First-principles data

hexagonal Ba₂Zn₂Bi₂O (P6₃/mmc), p-type conduction by r²SCAN with spin–orbit coupling (remark: The undoped crystal's own electrons and holes change the coefficient by 10 μV/K or more up to 10¹⁸ per cm³ at 300 K, up to 10¹⁹ at 600 K and up to 10²⁰ at 900 K, and the second set's often at heavier doping and lower temperature too. Those values, of which some even have their sign reversed, hang on the gap, and on giving electrons and holes the same relaxation time. r2SCAN can close a real gap) -> thermopower S with 1e+18 carriers/cm³ at 300 K 124 μV K⁻¹, thermopower S with 1e+19 carriers/cm³ at 300 K 85 μV K⁻¹, thermopower S with 1e+20 carriers/cm³ at 300 K 56 μV K⁻¹
tetragonal BaScSe₂F (P4/mmm), p-type conduction by HSE06 with spin–orbit coupling -> thermopower S with 1e+18 carriers/cm³ at 300 K 410 μV K⁻¹, thermopower S with 1e+19 carriers/cm³ at 300 K 219 μV K⁻¹, thermopower S with 1e+20 carriers/cm³ at 300 K 76 μV K⁻¹, thermopower S with 1e+21 carriers/cm³ at 300 K 42 μV K⁻¹
K2NiF4-type Ba₂ZrS₄, p-type conduction by r²SCAN with spin–orbit coupling (remark: The undoped crystal's own electrons and holes change the coefficient by 10 μV/K or more up to 10¹⁹ per cm³ at 900 K, and the second set's often at heavier doping and lower temperature too. Those values, of which some even have their sign reversed, hang on the gap, and on giving electrons and holes the same relaxation time. r2SCAN usually makes a gap too narrow. HSE06 gives these bands a gap of 1.35 eV) -> thermopower S with 1e+18 carriers/cm³ at 300 K 593 μV K⁻¹, thermopower S with 1e+19 carriers/cm³ at 300 K 396 μV K⁻¹, thermopower S with 1e+20 carriers/cm³ at 300 K 209 μV K⁻¹, thermopower S with 1e+21 carriers/cm³ at 300 K 88 μV K⁻¹
orthorhombic MgHgSe₂ (Pmn2₁), p-type conduction by r²SCAN with spin–orbit coupling (remark: The undoped crystal's own electrons and holes change the coefficient by 10 μV/K or more up to 10¹⁸ per cm³ at 900 K, and the second set's often at heavier doping and lower temperature too. Those values hang on the gap, and on giving electrons and holes the same relaxation time. r2SCAN usually makes a gap too narrow. HSE06 gives these bands a gap of 1.31 eV) -> thermopower S with 1e+18 carriers/cm³ at 300 K 522 μV K⁻¹, thermopower S with 1e+19 carriers/cm³ at 300 K 324 μV K⁻¹, thermopower S with 1e+20 carriers/cm³ at 300 K 130 μV K⁻¹, thermopower S with 1e+21 carriers/cm³ at 300 K 29 μV K⁻¹
AgZnF3 (Pm-3m), electrons by r²SCAN with spin–orbit coupling -> thermopower S with 1e+18 carriers/cm³ at 300 K -388 μV K⁻¹, thermopower S with 1e+19 carriers/cm³ at 300 K -199 μV K⁻¹, thermopower S with 1e+20 carriers/cm³ at 300 K -61 μV K⁻¹
orthorhombic TiRuSi (Pnma), p-type conduction by HSE06 with spin–orbit coupling -> thermopower S with 1e+18 carriers/cm³ at 300 K 13 μV K⁻¹, thermopower S with 1e+19 carriers/cm³ at 300 K 15 μV K⁻¹, thermopower S with 1e+20 carriers/cm³ at 300 K 36 μV K⁻¹, thermopower S with 1e+21 carriers/cm³ at 300 K 23 μV K⁻¹
orthorhombic ZrSnS₃ (Pnma), conduction-band electrons by r²SCAN with spin–orbit coupling (remark: The undoped crystal's own electrons and holes change the coefficient by 10 μV/K or more up to 10¹⁸ per cm³ at 900 K, and the second set's often at heavier doping and lower temperature too. Those values hang on the gap, and on giving electrons and holes the same relaxation time. r2SCAN usually makes a gap too narrow. HSE06 gives these bands a gap of 1.52 eV) -> thermopower S with 1e+18 carriers/cm³ at 300 K -601 μV K⁻¹, thermopower S with 1e+19 carriers/cm³ at 300 K -402 μV K⁻¹, thermopower S with 1e+20 carriers/cm³ at 300 K -207 μV K⁻¹, thermopower S with 1e+21 carriers/cm³ at 300 K -39 μV K⁻¹
CuGaCl4 (P-42c), holes by HSE06 with spin–orbit coupling (remark: The holes are so heavy that they may hop rather than move in bands, which the calculation assumes) -> thermopower S with 1e+18 carriers/cm³ at 300 K 730 μV K⁻¹, thermopower S with 1e+19 carriers/cm³ at 300 K 532 μV K⁻¹, thermopower S with 1e+20 carriers/cm³ at 300 K 337 μV K⁻¹, thermopower S with 1e+21 carriers/cm³ at 300 K 165 μV K⁻¹
orthorhombic TlHgCl₃ (Pnma), conduction-band electrons by r²SCAN with spin–orbit coupling -> thermopower S with 1e+18 carriers/cm³ at 300 K -554 μV K⁻¹, thermopower S with 1e+19 carriers/cm³ at 300 K -356 μV K⁻¹, thermopower S with 1e+20 carriers/cm³ at 300 K -169 μV K⁻¹
trigonal Mg₂SiO₄ (P3̄m1), conduction-band electrons by HSE06 with spin–orbit coupling -> thermopower S with 1e+18 carriers/cm³ at 300 K -380 μV K⁻¹, thermopower S with 1e+19 carriers/cm³ at 300 K -192 μV K⁻¹, thermopower S with 1e+20 carriers/cm³ at 300 K -58 μV K⁻¹
rhombohedral MgCdTeSe (R3m), p-type conduction by r²SCAN with spin–orbit coupling -> thermopower S with 1e+18 carriers/cm³ at 300 K 437 μV K⁻¹, thermopower S with 1e+19 carriers/cm³ at 300 K 247 μV K⁻¹, thermopower S with 1e+20 carriers/cm³ at 300 K 90 μV K⁻¹, thermopower S with 1e+21 carriers/cm³ at 300 K 23 μV K⁻¹
hexagonal Nd₂Zn₆Ge₃ (P6̄2m), p-type conduction by r²SCAN with spin–orbit coupling (remark: The undoped crystal's own electrons and holes change the coefficient by 10 μV/K or more up to 10²⁰ per cm³ at 300 K, up to 10²¹ at 600 K and up to 10²¹ at 900 K, and the second set's often at heavier doping and lower temperature too. Those values, of which some even have their sign reversed, hang on the overlap, and on giving electrons and holes the same relaxation time. r2SCAN can close a real gap) -> thermopower S with 1e+18 carriers/cm³ at 300 K -17 μV K⁻¹, thermopower S with 1e+19 carriers/cm³ at 300 K -17 μV K⁻¹, thermopower S with 1e+20 carriers/cm³ at 300 K -15 μV K⁻¹, thermopower S with 1e+21 carriers/cm³ at 300 K 24 μV K⁻¹